With hybrid DFT (HSE06), we obtain for Mg2AlF7 (Cm) a unit cell volume of 234.4 Å³, a number of atoms in the cell of 20 and a volume per atom of 11.72 Å³. Calculations on TiO2 (P3121) with DFT (PBEsol) yield a unit cell volume (9 atoms) of 177.2 Å³. Calculations on ErCl3 (C2/m) with vdW-DF3-opt2 yield a unit cell volume (16 atoms) of 460.0 Å³. Calculations on rutile NiF2 (P4_2/mnm) with r²SCAN+U yield a unit cell volume (Z = 2) of 66.78 Å³.